DFT results

Compound	Symmetry	System	Method	Remark	Result
ZrMoSe₂Te₂	P2/m, #10	-	rVV10	-	bulk modulus 36 GPa
Mn₅GaAl₄	P4/mmm, #123	-	PBEsol+DMFT	-	calculated energy band gap 0.00 eV
weberite-type Pr₃NbO₇	-	(1 0 1) face	the study of adsorption in HSE06 (starting from r2SCAN's structures)	-	H adsorption energy (HSE06) 0.35 eV
CaPd2Ag4	I4/mmm	-	r2SCAN	-	elastic stiffness C11 128 GPa; elastic stiffness C12 101 GPa; elastic stiffness C13 67.0 GPa; elastic stiffness C33 170 GPa; elastic stiffness C44 25.3 GPa; elastic stiffness C66 51.5 GPa
ZrCoIrSn	F4̄3m, #216	-	r2SCAN	-	reflectance at 450 nm 52 %; reflectance at 550 nm 51 %; reflectance at 633 nm 46 %; reflectance at 650 nm 48 %
Rb3Ac(AsO4)2	P-3m1	-	r2SCAN	-	energy above the convex hull 16 meV/atom; cohesive energy 4.63 eV/atom; D_calc 4.75 g/cm^3; E_form (SOC) -2.179 eV/atom
dicesium pentasulfide	P2₁2₁2₁, #19	-	r2SCAN+rVV10	without LO-TO splitting	maximum zone-center phonon frequency (no LO-TO splitting) 512 cm⁻¹
SrPtAl₂Ge	I4mm, #107	-	r2SCAN	-	Sr-4d N(E_F) per eV per Sr atom 0.25; Pt-5d N(E_F) per eV per Pt atom 0.18; Al-3p N(E_F) per eV per Al atom 0.22; Ge-4s N(E_F) per eV per Ge atom 0.013; Ge-4p N(E_F) per eV per Ge atom 0.31
FeNiPt₄	Cmmm, #65	-	r2SCAN	-	elastic stiffness C44 110 GPa; elastic stiffness C55 147 GPa; elastic stiffness C66 109 GPa
FeSi₄P₄	P1, #1	-	r2SCAN	-	bulk modulus 120 GPa
CaMgF4	C2/c	at 300 K	r2SCAN	-	cubic anharmonicity of the forces at classical thermal amplitudes as a percentage of the harmonic term 19; 4ph percentage of the scattering rate of heat-carrying modes 8; tunnelling contribution as a percentage of thermal conductivity 16
C₁₀H₁₂N₂O₂	P1̄, #2	-	r2SCAN+rVV10	-	calculated E_g^dir 2.79 eV
C5H4Br2S4	P21/c	-	r2SCAN+rVV10 shifted to the HSE06 gap	-	principal refractive index at 589 nm (34° from a) 1.91; refractive index at 589 nm for light polarized along b 2.17; index of refraction at 589 nm for light polarized 41° from the c-axis 2.43
C₈H₈Cl₂CoN₄	I4₁22, #98	-	r2SCAN+rVV10	-	shear modulus 11.8 GPa; elastic modulus (E) 30.0 GPa; Poisson's ratio σ 0.27; D_calc 1.84 g/cm^3; bulk modulus 18.3 GPa; universal elastic anisotropy index 0.84
KCu₂Br₂Cl	Cmcm, #63	-	r2SCAN+rVV10	-	d_NN(Cu–Br) 2.40 Å; d_NN(Cu–Cl) 2.45 Å; d_NN(K–Br) 3.36 Å
CeCuSe₂	P2₁/c, #14	-	r2SCAN	-	elastic stiffness C11 83.8 GPa; elastic stiffness C12 45.6 GPa; elastic stiffness C13 41.5 GPa; elastic stiffness C22 131 GPa; elastic stiffness C23 43.1 GPa; elastic stiffness C33 109 GPa
CuSiPS	R3m, #160	-	PBEsol	-	lowest optical phonon frequency at Γ (imaginary shown as negative) 87.00 cm⁻¹; phonon thermal conductivity κ_ph in the plane normal to c at room temperature 23.38 W m⁻¹ K⁻¹
GdY₂Mg₃ZnTl₂	Amm2, #38	-	r2SCAN	-	resistivity–mean free path product along the worst axis 101 ×10⁻¹⁶ Ω m²
AgVOF₄	P2₁/c, #14	-	r2SCAN	-	average volume per atom 13.0 Å³ per atom
SnGeO₃	R3̄, #148	2D slab, 2-layer-thick film	HISS	-	conduction-band effective mass 0.68 m0
RhZn3	I4/mmm	-	r2SCAN	metallic, and in good metals electrons carry most of the heat	B/G 3.08; longitudinal speed of sound 4.83 km/s; speed of sound (transverse waves) 2.30 km/s; average sound velocity 2.59 km/s; Debye temperature T_D 324 K; κ_min 0.93 W m⁻¹ K⁻¹
BaCuOsO₆	C2, #5	-	HSE06	-	magnitude of the largest Cu magnetic moment within atomic spheres 0.70 μ_B; magnitude of the largest O magnetic moment within atomic spheres 0.13 μ_B
orthorhombic perovskite strontium hafnate	Pnma, #62	Nb on the Hf site	HSE06	-	(+1/0) thermodynamic transition level above the valence band edge 4.18 eV; (+1/0) thermodynamic transition level below the conduction band edge 1.68 eV; (0/-1) thermodynamic transition level above the valence band edge 4.74 eV; (0/-1) thermodynamic transition level below the conduction band edge 1.11 eV; (-1/-2) thermodynamic transition level above the valence band edge 5.39 eV; (-1/-2) thermodynamic transition level below the conduction band edge 0.46 eV
CdCl2-type CdBr2	R-3m	electrons	HSE06 with spin–orbit coupling	-	peak relaxation-time-normalized power factor at room temperature 2.2 ×10¹⁰ W/(m K² s); peak relaxation-time-normalized power factor at 600 K 5.9 ×10¹⁰ W/(m K² s); peak relaxation-time-normalized power factor at 900 K 14 ×10¹⁰ W/(m K² s)